Within r²SCAN+rVV10, MgIn10Se10S6 (space group P2/m, No. 10) is found to have a cell volume V of 673.6 Å³, a number of atoms in the cell of 27 and a volume per atom of 24.95 Å³. BaMnGe (space group P4/nmm, No. 129) was studied in r2SCAN meta-GGA, where its cell volume V (Z = 2) equals 161.6 Å³ and its volume per atom equals 26.93 Å³.